DFT results

Task: estimate the r2SCAN result for Nb3W17 [#160].
Answer: total spin moment 0.00 μB/formula unit

Task: estimate the HSE06 result for SnTa2O6 [#62].
Answer: magnetic moment 0.00 μB/formula unit

Task: estimate the r2SCAN+U+rVV10 result for Cu5CrCl12 [#12].
Answer: total spin moment 0.00 μB/formula unit

Q: What does r2SCAN give for La3FeC3 [#63] (remark: other calculations of this phase find no net moment)?
A: The net magnetic moment is 1.61 μB per formula unit.

Q: What does HSEsol give for HfSi [F-43m]?
A: The total magnetic moment is 0.00 μB per formula unit.

Task: estimate the r2SCAN result for Mn3Fe2Ga [#109].
Answer: total magnetic moment 0.00 μB/formula unit

Q: What does LDA give for MnCoPdFe [#99] (remark: another spin order may be lower)?
A: The magnetic moment is 7.83 μB/formula unit.

Q: What does r2SCAN give for Sr5Pa3O12 [#189]?
A: The total magnetic moment is 1.0 μB per formula unit.

Task: estimate the r2SCAN result for CaTaVIr2 [I-4m2].
Answer: total magnetic moment 0.00 μB per formula unit

Task: estimate the OFR2 result for Ti2GaZn3 [#166] (remark: another spin order may be lower).
Answer: total magnetic moment 2.14 μB per formula unit

Q: What does r2SCAN+rVV10 give for LaI2 (lanthanum diiodide) [#164]?
A: The total magnetic moment per formula unit is 0.1 μB.

Q: What does r2SCAN give for MnFe2CoNi8 [#25] (remark: another spin order may be lower)?
A: The total magnetic moment is 16.70 μB/formula unit.

Q: What does r2SCAN give for KI [P63/mmc]?
A: The magnetic moment is 0.00 μB per formula unit.

Task: estimate the r2SCAN result for K2Ba2Pt3 [I213].
Answer: total spin moment 0.00 μB per formula unit

Task: estimate the HSEsol result for Tm2O2Se (thulium oxyselenide) [#164] (remark: other calculations of this phase find no net moment).
Answer: net moment per formula unit 4.0 μB

Task: estimate the HSE06+D3 result for CsTlO2 [#15].
Answer: total spin moment per formula unit 0.00 μB

Q: What does r2SCAN give for Y3PtAg2 [P-3m1]?
A: The total magnetic moment is 0.00 μB per formula unit.

Task: estimate the r2SCAN+rVV10 result for Bi2InO4Cl [#123].
Answer: magnetic moment per formula unit 0.00 μB

Q: What does LDA give for Sr2Mn2OTe2F2 [#139]?
A: The total spin moment is 0.00 μB/formula unit.

Task: estimate the r2SCAN result for Ti3InH [Pm-3m] (remark: the magnetic order is undecided).
Answer: net moment 0.04 μB/formula unit

Task: estimate the r2SCAN result for CaSi2Se5 [#64].
Answer: total magnetic moment 0.00 μB/formula unit

Task: estimate the r2SCAN result for ZnGeP2 [P-4m2].
Answer: magnetic moment 0.00 μB/formula unit

Task: estimate the PBEsol result for V2Fe3Al [#123] (remark: other calculations of this phase find no net moment).
Answer: net moment 0.73 μB/formula unit

Task: estimate the r2SCAN result for YCoGa3Ge [I4mm].
Answer: total spin moment 0.00 μB/formula unit